First-principles data

W2Mn3Si [P63/mmc] / r²SCAN / formation energy relative to the convex hull 48 meV atom⁻¹ / cohesive energy (E_coh) 5.19 eV atom⁻¹ / density of states at the Fermi level 0.45 per eV per atom / bare electronic specific heat coefficient γ 6.42 mJ/(mol K²) / crystallographic density D_x 12.23 g cm⁻³ / formation enthalpy with spin-orbit coupling -0.133 eV atom⁻¹